First-principles data

We ran r2SCAN+rVV10 on hexagonal Ni3Cs2S4 (P63/mmc) (300 K) and found that its lattice thermal conductivity is 3.2 W m⁻¹ K⁻¹, its lattice thermal conductivity κ_pure of isotopically pure material is 3.3 W m⁻¹ K⁻¹, its lattice thermal conductivity κL for 100 nm grains is 2.5 W m⁻¹ K⁻¹, its thermal diffusivity α (lattice only) is 2.1 mm²/s, its isochoric heat capacity Cv is 1.55 MJ/(m³ K) and its heat-capacity-weighted anharmonic phonon linewidth as a percentage of frequency is 1.2.
We ran r2SCAN+U on triclinic BaFe2P2O8 (P1) (300 K) and found that its lattice thermal conductivity is 2.9 W m⁻¹ K⁻¹, its lattice thermal conductivity κ_pure of isotopically pure material is 2.9 W m⁻¹ K⁻¹, its lattice thermal conductivity κL for 100 nm grains is 2.4 W m⁻¹ K⁻¹, its thermal diffusivity α (lattice only) is 1.3 mm²/s, its isochoric heat capacity Cv is 2.32 MJ/(m³ K) and its heat-capacity-weighted anharmonic phonon linewidth as a percentage of frequency is 2.5.
When monoclinic aluminum monotelluride (C2/m) (300 K) is calculated with r2SCAN+rVV10, the lattice thermal conductivity is 5.8 W m⁻¹ K⁻¹, the lattice thermal conductivity κ_pure of isotopically pure material is 6.1 W m⁻¹ K⁻¹, the lattice thermal conductivity κL for 100 nm grains is 3.4 W m⁻¹ K⁻¹, the thermal diffusivity α (lattice only) is 4.8 mm²/s, the isochoric heat capacity Cv is 1.21 MJ/(m³ K) and the heat-capacity-weighted anharmonic phonon linewidth as a percentage of frequency is 0.64.
When hexagonal molybdenum tribromide (P63/mcm) (300 K) is calculated with r2SCAN+U+rVV10, the lattice thermal conductivity is 3.9 W m⁻¹ K⁻¹, the lattice thermal conductivity κ_pure of isotopically pure material is 4.1 W m⁻¹ K⁻¹, the lattice thermal conductivity κL for 100 nm grains is 3.1 W m⁻¹ K⁻¹, the thermal diffusivity α (lattice only) is 2.9 mm²/s, the isochoric heat capacity Cv is 1.33 MJ/(m³ K) and the heat-capacity-weighted anharmonic phonon linewidth as a percentage of frequency is 1.4.
When rhombohedral CaPtB2O6 (R-3) (600 K) is calculated with r2SCAN, the κ_lat (a axis) is 8.7 W m⁻¹ K⁻¹, the κL along b is 8.7 W m⁻¹ K⁻¹ and the κL along c is 3.6 W m⁻¹ K⁻¹.
When clinohedrite (CaZnSiO4·H2O) (300 K) is calculated with r2SCAN, the lattice thermal conductivity is 4.4 W m⁻¹ K⁻¹, the lattice thermal conductivity κ_pure of isotopically pure material is 4.5 W m⁻¹ K⁻¹, the lattice thermal conductivity κL for 100 nm grains is 3.1 W m⁻¹ K⁻¹, the thermal diffusivity α (lattice only) is 1.8 mm²/s, the isochoric heat capacity Cv is 2.40 MJ/(m³ K) and the heat-capacity-weighted anharmonic phonon linewidth as a percentage of frequency is 2.2.
We ran r2SCAN on monoclinic lanthanum(III) tungstate (C2/c) (300 K) and found that its lattice thermal conductivity is 1.7 W m⁻¹ K⁻¹, its lattice thermal conductivity κ_pure of isotopically pure material is 1.7 W m⁻¹ K⁻¹, its lattice thermal conductivity κL for 100 nm grains is 1.4 W m⁻¹ K⁻¹, its thermal diffusivity α (lattice only) is 0.83 mm²/s, its isochoric heat capacity Cv is 2.05 MJ/(m³ K) and its heat-capacity-weighted anharmonic phonon linewidth as a percentage of frequency is 2.9.
When ScIn3S6 (R3) (at 300 K) is calculated with r2SCAN, the lattice thermal conductivity is 2.8 W m⁻¹ K⁻¹, the lattice thermal conductivity κ_pure of isotopically pure material is 2.8 W m⁻¹ K⁻¹, the lattice thermal conductivity κL for 100 nm grains is 1.7 W m⁻¹ K⁻¹, the thermal diffusivity α (lattice only) is 1.6 mm²/s, the isochoric heat capacity Cv is 1.73 MJ/(m³ K) and the heat-capacity-weighted anharmonic phonon linewidth as a percentage of frequency is 3.0.
We ran r2SCAN on pyrochlore In2Pt2O7 (300 K) and found that its lattice thermal conductivity is 16 W m⁻¹ K⁻¹, its lattice thermal conductivity κ_pure of isotopically pure material is 16 W m⁻¹ K⁻¹, its lattice thermal conductivity κL for 100 nm grains is 6.9 W m⁻¹ K⁻¹, its thermal diffusivity α (lattice only) is 5.9 mm²/s, its isochoric heat capacity Cv is 2.69 MJ/(m³ K) and its heat-capacity-weighted anharmonic phonon linewidth as a percentage of frequency is 1.2.
We ran r2SCAN on RbAu(SeO4)2 (C2/m) (at 300 K) and found that its κ_lat (a axis) is 0.59 W m⁻¹ K⁻¹ and its κL along c is 0.39 W m⁻¹ K⁻¹.
When monoclinic MgZn2As2O8 (P21/c) (300 K) is calculated with r2SCAN, the κ_lat (a axis) is 2.7 W m⁻¹ K⁻¹, the κL along b is 1.8 W m⁻¹ K⁻¹ and the κL along c is 2.1 W m⁻¹ K⁻¹.
When Cd2Ta2O7 (Fd-3m) (at 300 K) is calculated with r2SCAN, the lattice thermal conductivity is 2.1 W m⁻¹ K⁻¹, the lattice thermal conductivity κ_pure of isotopically pure material is 2.1 W m⁻¹ K⁻¹, the lattice thermal conductivity κL for 100 nm grains is 2.0 W m⁻¹ K⁻¹, the thermal diffusivity α (lattice only) is 0.79 mm²/s, the isochoric heat capacity Cv is 2.60 MJ/(m³ K) and the heat-capacity-weighted anharmonic phonon linewidth as a percentage of frequency is 6.0.
We ran r2SCAN on trigonal Ga4In2O9 (P-3c1) (600 K) and found that its lattice thermal conductivity is 3.7 W m⁻¹ K⁻¹, its lattice thermal conductivity κ_pure of isotopically pure material is 3.7 W m⁻¹ K⁻¹, its lattice thermal conductivity κL for 100 nm grains is 3.0 W m⁻¹ K⁻¹, its thermal diffusivity α (lattice only) is 1.0 mm²/s, its isochoric heat capacity Cv is 3.62 MJ/(m³ K) and its heat-capacity-weighted anharmonic phonon linewidth as a percentage of frequency is 5.2.
When monoclinic CuYSrS3 (P21/m) (300 K) is calculated with r2SCAN, the κ_lat (a axis) is 1.9 W m⁻¹ K⁻¹, the κL along b is 3.2 W m⁻¹ K⁻¹ and the κL along c is 1.9 W m⁻¹ K⁻¹.
When monoclinic zinc molybdate (P21/c) (300 K) is calculated with r2SCAN, the lattice thermal conductivity is 1.7 W m⁻¹ K⁻¹, the lattice thermal conductivity κ_pure of isotopically pure material is 1.7 W m⁻¹ K⁻¹, the lattice thermal conductivity κL for 100 nm grains is 1.5 W m⁻¹ K⁻¹, the thermal diffusivity α (lattice only) is 0.76 mm²/s, the isochoric heat capacity Cv is 2.24 MJ/(m³ K) and the heat-capacity-weighted anharmonic phonon linewidth as a percentage of frequency is 4.6.
When rhombohedral NiTe6O13 (R-3) (600 K) is calculated with r2SCAN+U, the lattice thermal conductivity is 1.2 W m⁻¹ K⁻¹, the lattice thermal conductivity κ_pure of isotopically pure material is 1.2 W m⁻¹ K⁻¹, the lattice thermal conductivity κL for 100 nm grains is 1.1 W m⁻¹ K⁻¹, the thermal diffusivity α (lattice only) is 0.44 mm²/s, the isochoric heat capacity Cv is 2.72 MJ/(m³ K) and the heat-capacity-weighted anharmonic phonon linewidth as a percentage of frequency is 7.3.
When GaSiO3 (P-31m) (at 600 K) is calculated with r2SCAN, the lattice thermal conductivity is 17 W m⁻¹ K⁻¹, the lattice thermal conductivity κ_pure of isotopically pure material is 17 W m⁻¹ K⁻¹, the lattice thermal conductivity κL for 100 nm grains is 9.0 W m⁻¹ K⁻¹, the thermal diffusivity α (lattice only) is 5.3 mm²/s, the isochoric heat capacity Cv is 3.18 MJ/(m³ K) and the heat-capacity-weighted anharmonic phonon linewidth as a percentage of frequency is 1.8.